Simulation summary

Sn₂VTaSe₈ (P1̄) / r2SCAN+D3(BJ) / average bond length from V to its 6 closest atoms: 2.575 Å